First-principles data

compound, space group, method, theoretical energy difference ΔEg between the smallest direct and fundamental band gaps using the optimally tuned (OT) hybrid [eV]
Mg₆Se₅S, C2/m, "an optimally tuned hybrid (PBE-based, with a spin-orbit correction)", 0.24
Sr2ZnMoO6, I4/m, "an optimally tuned hybrid (PBE-based, with a spin-orbit correction)", 0.20